According to r2SCAN+U shifted to the HSE06 gap, MnP4O12 (No. 60) has a refractive index at 589 nm (along a) of 1.79, a refractive index at 589 nm (along b) of 1.75 and a refractive index at 589 nm (along c) of 1.91.